DFT results

RbSO2F (space group P21/m) was studied in BSE on r2SCAN, where its F K-edge linear dichroism equals 6.19 Mb and its Bethe-Salpeter exciton binding energy E_b of the first F 1s absorption peak equals 4.6 eV.